Computed values

Task: estimate the r2SCAN+rVV10 result for La$_{7}$GaBi$_{2}$N$_{2}$ in I4/mmm.
Answer: states at the Fermi level 0.65 per eV per atom

Q: What does r2SCAN+rVV10 give for CsBCl$_{3}$ in Pnnm?
A: The calculated least direct gap is 5.37 eV.

Q: What does r2SCAN meta-GGA give for BaMg2Ge2 in I4/mmm?
A: The field gradient Vzz (Ba) is 6.68 ×10²¹ V/m², the field gradient's asymmetry (Ba) is 0.00, the quadrupole coupling size (Ba) is 38.1 MHz, the highest NQR line (Ba) is 19.1 MHz, the field gradient Vzz (Mg) is -0.19 ×10²¹ V/m² and the field gradient's asymmetry (Mg) is 0.00.

Task: estimate the DFT (PBEsol) result for CdInAlSe$_{3}$Te in P1 (+3.6% strain along [100], no Poisson relaxation) (remark: doubtful).
Answer: static permittivity 11.0